DFT results

[r²SCAN+rVV10] tetragonal AgCd2GaTe4 in No. 121: G = 15 GPa, E = 41 GPa
[r²SCAN] tetragonal SrCaPd2 in No. 123: G = 20.1 GPa, E = 53.5 GPa, Poisson ratio = 0.33, density ρ = 6.03 g/cm^3, bulk modulus B = 52.8 GPa, A^U = 0.08